Simulation summary

Q: What does r2SCAN+rVV10 give for HfMoSe3Te (P3m1)?
A: The conventional cell volume is 143.5 Å³ and the number of atoms in the cell is 6.

Task: estimate the r²SCAN result for SrZnO2 (P4/mmm).
Answer: conventional cell volume 55.40 Å³, number of formula units Z 1 and volume per atom 13.85 Å³

Q: What does GGA-PBEsol give for orthorhombic Zr2Mg3Ge (Pmm2, No. 25)?
A: The conventional cell volume (6 atoms) is 120.4 Å³.

Q: What does r²SCAN give for monoclinic La2Mo2C3 (C2/m, No. 12)?
A: The conventional cell volume (Z = 2) is 231.6 Å³.

Task: estimate the PBEsol+D3 result for monoclinic CdMg3ZnS2Te3 (Cm, No. 8).
Answer: conventional cell volume (20 atoms) 551.1 Å³

Q: What does DFT-LDA give for CaZn5 (P6/mmm)?
A: The conventional cell volume is 95.52 Å³ and the number of formula units Z is 1.

Q: What does MACE-MPA-0 (machine-learned potential) give for CuBO2 (C2/m)?
A: The conventional cell volume (Z = 4) is 184.7 Å³.

Task: estimate the GGA-PBEsol result for NbMo7C4 (P3m1).
Answer: conventional cell volume 149.1 Å³ and number of atoms in the cell 12

Q: What does r²SCAN give for tetragonal BaPdSn (P4/nmm, No. 129)?
A: The conventional cell volume (Z = 2) is 180.6 Å³.

Q: What does PET-OMat-S (machine-learned potential) give for CoNiCu4Al4 (Cm)?
A: The conventional cell volume is 265.4 Å³ and the number of atoms in the cell is 20.

Task: estimate the PET-OMat-S (machine-learned potential) result for monoclinic Zr2Ti3RuN6 (C2/m, No. 12).
Answer: conventional cell volume (Z = 2) 253.9 Å³ and volume per atom 10.58 Å³

Q: What does rev-vdW-DF2 give for Ni2CuSn (I4/mmm)?
A: The conventional cell volume is 105.3 Å³ and the number of atoms in the cell is 8.

Q: What does r²SCAN give for hexagonal Ta3Ir2In3 (P-62m, No. 189)?
A: The conventional cell volume is 146.0 Å³ and the number of formula units Z is 1.

Task: estimate the PET-MAD-S 1.6 (machine-learned potential) result for Ca3InN3 (P63/m).
Answer: conventional cell volume 241.3 Å³, number of formula units Z 2 and volume per atom 17.24 Å³

Task: estimate the BLYP result for tetragonal Nb2Ru (I4/mmm, No. 139).
Answer: conventional cell volume (6 atoms) 105.3 Å³ and volume per atom 17.55 Å³

Task: estimate the r²SCAN result for orthorhombic NbWMo2 (Cmmm, No. 65).
Answer: conventional cell volume 129.7 Å³, number of atoms in the cell 8 and volume per atom 16.21 Å³

Task: estimate the GGA-PBEsol result for rhombohedral Cu3AuSn6 (R-3m, No. 166).
Answer: conventional cell volume (hexagonal axes, 30 atoms) 633.6 Å³

Task: estimate the r²SCAN result for hexagonal ErHgSn (P63/mmc, No. 194).
Answer: conventional cell volume 303.7 Å³, number of atoms in the cell 12 and volume per atom 25.31 Å³

Task: estimate the optB88-vdW result for CdSiSeTe2 (R3m).
Answer: conventional cell volume (hexagonal axes) 410.9 Å³ and number of formula units Z 3

Task: estimate the r²SCAN result for orthorhombic BeScAlO4 (Pnma, No. 62).
Answer: conventional cell volume 262.6 Å³ and number of formula units Z 4

Q: What does GGA-PBEsol give for Cd2InSbO2 (I4/mmm)?
A: The conventional cell volume is 221.1 Å³, the number of atoms in the cell is 12 and the volume per atom is 18.43 Å³.

Task: estimate the SevenNet-l3i5 (machine-learned potential) result for Lu6TeO12 (R-3).
Answer: conventional cell volume (hexagonal axes) 737.2 Å³, number of formula units Z 3 and volume per atom 12.93 Å³

Q: What does r2SCAN+rVV10 give for tetragonal MgGa2SiAs4 (I-4, No. 82)?
A: The conventional cell volume is 366.2 Å³ and the number of formula units Z is 2.

Q: What does B3LYP give for cubic BaB6 (Pm-3m, No. 221)?
A: The conventional cell volume (7 atoms) is 78.54 Å³ and the volume per atom is 11.22 Å³.